r2SCAN run on Co9YSi4 (space group I4/mcm, no. 140) finished: mass per unit volume = 7.20 g/cm^3
r2SCAN+rVV10 run on a-(In2O3)0.537(SnO2)0.374(Al2O3)0.089 (remark: a learned potential made the glass) finished: dens. = 6.44 g/cm^3
r2SCAN+rVV10 run on PbKP (space group P63mc, no. 186) finished: mass per unit volume = 5.01 g/cm^3, energy relative to competing phases = 6 meV/atom, atomization energy per atom = 2.92 eV/atom
r2SCAN run on Ca4VO5 (space group C2/m) finished: mass per unit volume = 3.77 g/cm^3, energy relative to competing phases = 36 meV/atom, atomization energy per atom = 5.72 eV/atom
r2SCAN run on Fe3K (space group R-3m, no. 166) finished: mass per unit volume = 3.50 g/cm^3, energy relative to competing phases = 796 meV/atom, atomization energy per atom = 2.92 eV/atom, electronic DOS g(EF) = 0.68 per eV per atom
r2SCAN+rVV10 run on CBi2 (space group P4/mmm, no. 123) finished: mass per unit volume = 9.05 g/cm^3, energy relative to competing phases = 339 meV/atom, atomization energy per atom = 3.93 eV/atom, electronic DOS g(EF) = 0.50 per eV per atom
r2SCAN+U run on BeZnCu3O5 (space group Pmna, no. 53) finished: mass per unit volume = 5.65 g/cm^3, energy relative to competing phases = 36 meV/atom
r2SCAN run on ZrBa2F8 (space group Pnma, no. 62) finished: mass per unit volume = 5.31 g/cm^3, energy relative to competing phases = -22 meV/atom, atomization energy per atom = 5.74 eV/atom